crystal & symmetry & theory & reflectivity at 450 nm [%] & reflectivity at 550 nm [%] & reflectivity at 633 nm [%] & reflectivity at 650 nm [%] \\
\hline
LuIrSn & P$\bar{6}$2m, #189 & r2SCAN & 49 & 40 & 35 & 36 \\
Lu$_{3}$Ni$_{7}$B$_{2}$ & P6$_{3}$/mmc, #194 & r2SCAN & 52 & 57 & 60 & 60 \\
BaLa$_{8}$Co$_{4}$ & I4/m, #87 & r2SCAN & 57 & 56 & 59 & 59 \\
La$_{3}$Mg$_{2}$Pd$_{4}$ & C2/m, #12 & r2SCAN & 41 & 51 & 58 & 58 \\
RuCuGa$_{2}$ & P4/mmm, #123 & r2SCAN & 43 & 48 & 54 & 55 \\
La$_{2}$Ru & Pnma, #62 & r2SCAN & 55 & 51 & 49 & 49 \\
LaNi$_{2}$Ge & R$\bar{3}$m, #166 & r2SCAN & 47 & 52 & 57 & 58 \\
TaIrAu & Imm2, #44 & r2SCAN & 56 & 51 & 48 & 47 \\